Simulation summary

formula & symmetry & method & result \\
\hline
FeMn2Pb & P4/mmm & vdW-DF-cx & volume of the conventional unit cell (4 atoms) 58.60 Å³ \\
AlC2OTi4 & P-6m2 & HISS & volume of the conventional unit cell 92.56 Å³; number of formula units Z 1 \\
Ba4S3Te & Pm-3m & DFT (PBEsol) & volume of the conventional unit cell 276.3 Å³; number of formula units Z 1 \\
Nb6SiW & Pm-3 & r2SCAN+rVV10 & volume of the conventional unit cell (8 atoms) 136.2 Å³ \\
Bi2CdHfO6 & R3 & r2SCAN+D3(BJ)-ATM & volume of the conventional unit cell (hexagonal axes, Z = 3) 436.3 Å³ \\
Al3AsGa3P5 & Cm & PET-MAD-S 1.6 (machine-learned potential) & volume of the conventional unit cell (Z = 2) 498.8 Å³ \\
As2CdCuLa & P3m1 & r2SCAN+rVV10 & volume of the conventional unit cell (5 atoms) 114.2 Å³ \\
Br2Cl2InO4Sc3 & Fmm2 & r2SCAN+D3(BJ) & volume of the conventional unit cell (48 atoms) 941.0 Å³ \\
As3Zr4 & I-43d & DFT (r2SCAN) & volume of the conventional unit cell 543.8 Å³; number of formula units Z 4 \\
GdNi2P2 & I4/mmm & DFT (r2SCAN) & volume of the conventional unit cell (10 atoms) 141.2 Å³; volume per atom 14.12 Å³ \\
Cd5MgS4Te2 & Pmm2 & DFT (r2SCAN) & volume of the conventional unit cell 335.8 Å³; number of atoms in the cell 12 \\
BaCaHSb & P63mc & DFT (r2SCAN) & volume of the conventional unit cell (Z = 2) 263.4 Å³ \\